rhombohedral Li3O in R-3, No. 148 was studied in r2SCAN meta-GGA, where its conventional cell volume (hexagonal axes) equals 356.4 Å³ and its number of formula units Z equals 6. Within PET-OMat-S (machine-learned potential), orthorhombic Ta2CoSi2 in Immm, No. 71 is found to have a unit cell volume (Z = 2) of 141.0 Å³. tetragonal Rb2ZnGeSe4 in P4/nbm, No. 125 was studied in DFT (PBEsol), where its volume of the unit cell equals 436.6 Å³, its number of atoms in the cell equals 16 and its volume per atom equals 27.29 Å³. tetragonal LiRu3Al4 in P4/mmm, No. 123 was studied in r2SCAN meta-GGA, where its unit cell volume equals 109.6 Å³ and its number of atoms in the cell equals 8.